DFT results

VTe2 in C2/m
functional: r2SCAN+rVV10
magnetic moment: 0.43 Bohr magnetons per atom

tetragonal intermetallic Ti₂Pd₅Cu in I4/mmm
functional: r2SCAN
magnetic moment: 0.00 Bohr magnetons per atom